Computed values

According to r²SCAN, BaPbF4 (barium lead fluoride) in P4/mmm has an effective mass of electrons of 0.54 m_0.
At the PBEsol+D3 level, beta-acetonitrile (C2H3N) (under 1 GPa pressure) shows an effective mass of electrons of 1.26 m_0.
According to optB86b-vdW, BI3 in P63/m (remark: doubtful) has an effective mass of electrons of 2.03 m_0.
According to r2SCAN+U, FrNiP3O9 in R32 has an effective mass of electrons of 28.00 m_0.
According to r2SCAN+rVV10, C18H15ClN2O2 in P-1 has an effective mass of electrons of 9.40 m_0.
According to r²SCAN, Ca2BiF (calcium bismuth fluoride) in P4/nmm has an effective mass of electrons of 0.94 m_0.
At the r²SCAN level, GdMoO4Cl in C2/m shows an effective mass of electrons of 1.60 m_0.
At the r2SCAN+rVV10 level, Cs5RuO4F2 in Amm2 shows an effective mass of electrons of 43.00 m_0.
At the r²SCAN level, FeS2 (iron sulfide) in C2/m shows an effective mass of electrons of 1.30 m_0.
At the r²SCAN level, Na2N2O3·H2O in Pbcm shows an effective mass of electrons of 8.00 m_0.
According to r²SCAN, MgHF in Pmn21 has an effective mass of electrons of 0.62 m_0.
At the r2SCAN+rVV10 level, Ce2TeS2 in P-3m1 shows an effective mass of electrons of 7.00 m_0.
At the r2SCAN+rVV10 level, Ca4BiSbI2 in P2/m shows an effective mass of electrons of 0.42 m_0.
According to r²SCAN, KLiSO4 in Pna21 has an effective mass of electrons of 0.61 m_0.
At the r2SCAN+rVV10 level, PtSe2 in Pbca shows an effective mass of electrons of 0.54 m_0.
At the r²SCAN level, InGeO3 in C2/c shows an effective mass of electrons of 2.40 m_0.
At the r²SCAN level, monoclinic LiVO3 in C2/c shows an effective mass of electrons of 6.30 m_0.
At the r2SCAN+rVV10 level, Cd(NH3)2Br2 in C2/m shows an effective mass of electrons of 0.34 m_0.
At the r²SCAN level, NaGa2VO6 in C2/c shows an effective mass of electrons of 2.80 m_0.
At the r2SCAN+rVV10 level, C10H12AgN5O3 in C2/c shows an effective mass of electrons of 19.00 m_0.
According to LDA, CsPbSb (cesium lead antimonide) in P63mc (remark: doubtful) has an effective mass of electrons of 0.22 m_0.
According to r2SCAN, without spin-orbit coupling, over all directions, Li3Zn2SbO6 in C2/m has an effective mass of electrons of 0.44 m_0.
According to r²SCAN, ZnTiNb2O8 in P2 has an effective mass of electrons of 3.50 m_0.
At the r2SCAN+rVV10, without spin-orbit coupling, over all directions level, AgZnInSe3 (silver zinc indium selenide) in Cm shows an effective mass of electrons of 0.09 m_0.